Compound; Space group; Theory; μ_orb of the most magnetic atom (r2SCAN) [μ_B]
Mg2AlCr3O8; R-3m; r²SCAN with spin-orbit coupling in second variation; -0.023